Simulation summary

DFT (r2SCAN) predicts that Fe3Rh4 [I4/mmm] has a shear elastic modulus of 89.5 GPa, a tensile modulus of 235 GPa, a ν of 0.32, a crystallographic density Dx of 10.2 g cm⁻³, a bulk modulus B of 212 GPa and a universal elastic anisotropy index of 0.99.
r2SCAN+rVV10 gives TaCu2Se4 [P-42m, No. 111] a shear elastic modulus of 13.6 GPa, a tensile modulus of 34.9 GPa, a ν of 0.28, a crystallographic density Dx of 6.15 g cm⁻³, a bulk modulus B of 21.1 GPa and a universal elastic anisotropy index of 4.0.
DFT (r2SCAN) predicts that ReHfSi [P-62m, No. 189] has a shear elastic modulus of 148 GPa and a tensile modulus of 366 GPa.
DFT (r2SCAN) gives Ru2MnV3 [P4/mmm, No. 123] a shear elastic modulus of 100 GPa, a tensile modulus of 252 GPa, a ν of 0.25, a crystallographic density Dx of 8.54 g cm⁻³, a bulk modulus B of 171 GPa and a universal elastic anisotropy index of 0.01.